Calculated properties

With HSE06, we obtain for orthorhombic AuTaS3 (Cmcm) (at 16 GPa) a DOS near EF (about ±0.2 eV) of 0.032 states/eV per atom.
Calculations on rhombohedral CuNiRu2O6 (R3) with r²SCAN+U yield a V/N of 10.3 Å³/atom.
With r²SCAN+U, we obtain for triclinic Li4CrO(PO4)2 (P-1) a convex hull distance ΔE_hull of 38 meV atom⁻¹ and a density ρ of 2.87 g cm⁻³.
Calculations on tetragonal Mg7Al (I4/mmm) with r2SCAN (remark: metallic, and in good metals electrons carry most of the heat) yield a K/μ of 1.71, a longitudinal speed of sound of 6.38 km/s, a speed of sound (transverse waves) of 3.66 km/s, an average sound velocity of 4.07 km/s, a θ_Debye of 435 K and a minimum lattice contribution to the thermal conductivity of 0.98 W m-1 K-1.